DFT (PBEsol) gives Au$_3$Cu$_2$Sn (space group P1) (remark: doubtful: the cells may differ in a second way, such as a distortion that only some of them made, so their differences needn't come from the stated change) a cell volume V of 97.38 Å³, a number of formula units Z of 1 and a volume per atom of 16.23 Å³.

DFT (PBEsol) gives CHf$_4$ (space group Pm$\bar{3}$m) a unit cell volume of 91.69 Å³ and a number of formula units Z of 1.

DFT-LDA predicts that InS (space group Fmm2) has a volume of the conventional unit cell of 406.1 Å³ and a number of formula units Z of 8.

CHGNet 0.3.0 (machine-learned potential) gives AsIn$_4$N$_3$ (space group P$\bar{4}$3m) a unit cell volume of 151.9 Å³, a number of formula units Z of 1 and a volume per atom of 18.99 Å³.

DFT (PBE) predicts that Cu has a unit-cell volume of 48.10 Å³ and a number of atoms in the cell of 4.

PET-MAD-S 1.6 (machine-learned potential) gives Al$_2$BGaP$_4$ (space group P3m1) a unit-cell volume (Z = 1) of 146.0 Å³.

DFT (PBEsol) gives C11b AlCr$_2$ a unit cell volume of 73.24 Å³, a number of atoms in the cell of 6 and a volume per atom of 12.21 Å³.

B3LYP predicts that cubic Laves phase Mo$_2$Zr has a unit cell volume of 445.7 Å³, a number of formula units Z of 8 and a volume per atom of 18.57 Å³.

DFT (PBE) gives GeO$_6$Zn$_2$Zr (space group R3) a volume of the unit cell (hexagonal axes) of 331.8 Å³ and a number of atoms in the cell of 30.

SCAN predicts that silver subfluoride (Ag$_2$F) has a conventional cell volume of 43.98 Å³ and a number of atoms in the cell of 3.

r2SCAN meta-GGA predicts that Co$_5$Mn$_2$Sn (space group P4/mmm) has a cell volume V of 100.0 Å³ and a number of atoms in the cell of 8.

DFT-LDA gives AlN$_5$Sc$_3$Y (space group I4mm) a conventional cell volume (Z = 2) of 222.8 Å³.

GFN1-xTB (tight binding) predicts that NbSe$_7$TeW$_3$ (space group P3m1) has a volume of the conventional unit cell (Z = 1) of 221.3 Å³ and a volume per atom of 18.44 Å³.

PBE+D3(BJ)-ATM predicts that NTi has a volume of the unit cell (8 atoms) of 74.85 Å³ and a volume per atom of 9.356 Å³.

GFN1-xTB (tight binding) predicts that HfSe$_8$Ti$_3$ (space group Cm) has a unit cell volume of 559.6 Å³ and a number of formula units Z of 2.

HSE06 hybrid DFT gives InLuSr$_2$Te$_4$ (space group P2/m) a conventional cell volume (Z = 1) of 279.6 Å³ and a volume per atom of 34.95 Å³.